Computed values

At the r²SCAN level, tetragonal Cu$_9$Cs$_2$Te$_2$Se$_5$ [I4mm, no. 107] shows a cell volume of 770.0 Å³, a number of atoms in the cell of 36 and a volume per atom of 21.39 Å³. According to r²SCAN, Ta48Ge15Sb [P1] has a cell volume of 1113 Å³ and a number of formula units Z of 1. At the r²SCAN+D4 level, cubic Li$_3$NaH$_4$ [Pm$\bar{3}$m, no. 221] shows a cell volume of 77.07 Å³ and a number of atoms in the cell of 8. At the r²SCAN level, cubic TaYSrBaO$_6$ [F$\bar{4}$3m, no. 216] shows a cell volume (Z = 4) of 593.2 Å³ and a volume per atom of 14.83 Å³. According to LDA, monoclinic InBiS$_3$ [Cm, no. 8] has a cell volume of 227.9 Å³, a number of atoms in the cell of 10 and a volume per atom of 22.79 Å³. According to GGA-PBEsol, tetragonal Ag$_2$Pd$_6$Zr$_3$Hf [I4mm, no. 107] has a cell volume of 409.2 Å³ and a number of formula units Z of 2. At the r²SCAN level, ZrTiSe4 [P-4m2] shows a cell volume of 136.9 Å³ and a number of formula units Z of 1. At the SevenNet-0 (machine-learned potential) level, orthorhombic Bi$_2$CoLa$_4$ [Cmmm, no. 65] shows a cell volume of 431.5 Å³ and a number of atoms in the cell of 14. According to r²SCAN, monoclinic InCuSO [C2/m, no. 12] has a cell volume of 280.0 Å³, a number of atoms in the cell of 16 and a volume per atom of 17.50 Å³. At the GGA-PBE level, monoclinic TiZrPb$_2$O$_6$ [Cm, no. 8] shows a cell volume (20 atoms) of 283.9 Å³. According to vdW-DF-cx, CsCl-type PbSe has a cell volume of 52.89 Å³, a number of formula units Z of 1 and a volume per atom of 26.45 Å³. At the r²SCAN+U+rVV10 level, rhombohedral V$_3$NaCl$_8$ [R$\bar{3}$m, no. 166] shows a cell volume (hexagonal axes) of 802.4 Å³, a number of atoms in the cell of 36 and a volume per atom of 22.29 Å³. According to GGA-PBEsol, hexagonal GaInS$_3$ [P6$_1$, no. 169] has a cell volume (Z = 6) of 695.6 Å³. According to r²SCAN+rVV10, trigonal InBi$_2$Se$_4$I [P3m1, no. 156] has a cell volume of 239.1 Å³ and a number of atoms in the cell of 8. At the r²SCAN level, hexagonal VNb$_4$C$_3$ [P6$_3$/mmc, no. 194] shows a cell volume (16 atoms) of 207.6 Å³ and a volume per atom of 12.98 Å³. At the PET-OMat-S (machine-learned potential) level, Mg3Zn3S4Se2 [P4mm] shows a cell volume (Z = 1) of 220.1 Å³.